First-principles data

Ba2GaSbO (space group P21/m), electrons
functional: r2SCAN + spin-orbit coupling
remark: The undoped crystal's own electrons and holes change the coefficient by 10 μV/K or more up to 10¹⁸ per cm³ at 600 K and up to 10¹⁹ at 900 K, and the second set's often at heavier doping and lower temperature too. Those values hang on the gap, and on giving electrons and holes the same relaxation time. r2SCAN usually makes a gap too narrow. HSE06 gives these bands a gap of 0.51 eV
maximum power factor divided by relaxation time at 600 K with a Seebeck coefficient magnitude of at least 100 μV/K: 9.3 ×10¹⁰ W/(m K² s)

YbMg2Sb2 (space group P-3m1), electrons
functional: r2SCAN + spin-orbit coupling
remark: The undoped crystal's own electrons and holes change the coefficient by 10 μV/K or more up to 10²⁰ per cm³ at 300 K, up to 10²⁰ at 600 K and up to 10²¹ at 900 K, and the second set's often at heavier doping and lower temperature too. Those values hang on the overlap, and on giving electrons and holes the same relaxation time. r2SCAN can close a real gap. HSE06 gives these bands a gap of 0.65 eV
maximum S²σ/τ at room temperature: 13 ×10¹⁰ W/(m K² s)
maximum S²σ/τ at 600 K: 36 ×10¹⁰ W/(m K² s)
maximum S²σ/τ at 900 K: 59 ×10¹⁰ W/(m K² s)

CuZn<sub>2</sub>AlS<sub>4</sub> (space group I-42m, #121), p-type carriers
functional: HSE06 + spin-orbit coupling
maximum power factor divided by relaxation time at room temperature with a Seebeck coefficient magnitude of at least 100 μV/K: 18 ×10¹⁰ W/(m K² s)

altaite (lead telluride), p-type carriers
functional: r2SCAN + spin-orbit coupling
remark: The undoped crystal's own electrons and holes change the coefficient by 10 μV/K or more up to 10¹⁸ per cm³ at 300 K, up to 10¹⁹ at 600 K and up to 10²⁰ at 900 K, and the second set's often at heavier doping and lower temperature too. Those values hang on the gap, and on giving electrons and holes the same relaxation time. r2SCAN usually makes a gap too narrow. HSE06 gives these bands a gap of 0.20 eV
maximum S²σ/τ at room temperature: 65 ×10¹⁰ W/(m K² s)
maximum S²σ/τ at 600 K: 140 ×10¹⁰ W/(m K² s)
maximum S²σ/τ at 900 K: 240 ×10¹⁰ W/(m K² s)

HfS<sub>3</sub> (hafnium trisulfide) (space group P2<sub>1</sub>/m, #11), electron carriers
functional: r2SCAN + spin-orbit coupling
maximum S²σ/τ at room temperature: 9.8 ×10¹⁰ W/(m K² s)
maximum S²σ/τ at 600 K: 30 ×10¹⁰ W/(m K² s)
maximum S²σ/τ at 900 K: 59 ×10¹⁰ W/(m K² s)

LiGaO2 (space group Pna21), holes
functional: r2SCAN + spin-orbit coupling
maximum S²σ/τ at room temperature: 12 ×10¹⁰ W/(m K² s)
maximum S²σ/τ at 600 K: 28 ×10¹⁰ W/(m K² s)
maximum S²σ/τ at 900 K: 36 ×10¹⁰ W/(m K² s)

CsB<sub>3</sub>O<sub>5</sub> (cesium triborate) (space group P2<sub>1</sub>2<sub>1</sub>2<sub>1</sub>, #19), p-type carriers
functional: r2SCAN + spin-orbit coupling
remark: The holes are so heavy that they may hop rather than move in bands, which the calculation assumes
maximum S²σ/τ at room temperature: 5.3 ×10¹⁰ W/(m K² s)
maximum S²σ/τ at 600 K: 6.4 ×10¹⁰ W/(m K² s)
maximum S²σ/τ at 900 K: 6.4 ×10¹⁰ W/(m K² s)

CaGeF<sub>6</sub> (space group R-3, #148), p-type carriers
functional: HSE06 + spin-orbit coupling
remark: The holes are so heavy that they may hop rather than move in bands, which the calculation assumes
maximum S²σ/τ at room temperature: 6.0 ×10¹⁰ W/(m K² s)
maximum S²σ/τ at 600 K: 6.3 ×10¹⁰ W/(m K² s)
maximum S²σ/τ at 900 K: 5.8 ×10¹⁰ W/(m K² s)

Be2Ge2AsP3 (space group C2), holes
functional: r2SCAN + spin-orbit coupling
remark: The undoped crystal's own electrons and holes change the coefficient by 10 μV/K or more up to 10¹⁸ per cm³ at 900 K, and the second set's often at heavier doping and lower temperature too. Those values hang on the gap, and on giving electrons and holes the same relaxation time. r2SCAN usually makes a gap too narrow. HSE06 gives these bands a gap of 1.44 eV
maximum power factor divided by relaxation time at room temperature with a Seebeck coefficient magnitude of at least 100 μV/K: 10 ×10¹⁰ W/(m K² s)

AuTeI (space group P21/c), electrons
functional: r2SCAN + spin-orbit coupling
remark: The undoped crystal's own electrons and holes change the coefficient by 10 μV/K or more up to 10¹⁹ per cm³ at 900 K, and the second set's often at heavier doping and lower temperature too. Those values hang on the gap, and on giving electrons and holes the same relaxation time. r2SCAN usually makes a gap too narrow. HSE06 gives these bands a gap of 1.15 eV
maximum S²σ/τ at room temperature: 20 ×10¹⁰ W/(m K² s)
maximum S²σ/τ at 600 K: 29 ×10¹⁰ W/(m K² s)
maximum S²σ/τ at 900 K: 32 ×10¹⁰ W/(m K² s)

pyrochlore lutetium titanate, p-type carriers
functional: HSE06 + spin-orbit coupling
maximum S²σ/τ at room temperature: 34 ×10¹⁰ W/(m K² s)
maximum S²σ/τ at 600 K: 61 ×10¹⁰ W/(m K² s)
maximum S²σ/τ at 900 K: 64 ×10¹⁰ W/(m K² s)

YPSe<sub>3</sub>S (space group P-1, #2), electron carriers
functional: HSE06 + spin-orbit coupling
maximum S²σ/τ at room temperature: 7.9 ×10¹⁰ W/(m K² s)
maximum S²σ/τ at 600 K: 18 ×10¹⁰ W/(m K² s)
maximum S²σ/τ at 900 K: 29 ×10¹⁰ W/(m K² s)

La<sub>2</sub>O<sub>3</sub> (lanthanum oxide) (space group R-3c, #167), p-type carriers
functional: r2SCAN + spin-orbit coupling
maximum S²σ/τ at room temperature: 36 ×10¹⁰ W/(m K² s)
maximum S²σ/τ at 600 K: 48 ×10¹⁰ W/(m K² s)
maximum S²σ/τ at 900 K: 48 ×10¹⁰ W/(m K² s)

HoOCl (space group P4/nmm), electrons
functional: r2SCAN + spin-orbit coupling
maximum power factor divided by relaxation time at room temperature with a Seebeck coefficient magnitude of at least 100 μV/K: 7.3 ×10¹⁰ W/(m K² s)

OsAl2 (space group I4/mmm), holes
functional: HSE06 + spin-orbit coupling
maximum power factor divided by relaxation time at room temperature with a Seebeck coefficient magnitude of at least 100 μV/K: 9.4 ×10¹⁰ W/(m K² s)
maximum power factor divided by relaxation time at 600 K with a Seebeck coefficient magnitude of at least 100 μV/K: 36 ×10¹⁰ W/(m K² s)

AgSn2TeS3 (space group R-3m), electrons
functional: HSE06 + spin-orbit coupling
maximum S²σ/τ at room temperature: 10 ×10¹⁰ W/(m K² s)
maximum S²σ/τ at 600 K: 26 ×10¹⁰ W/(m K² s)
maximum S²σ/τ at 900 K: 44 ×10¹⁰ W/(m K² s)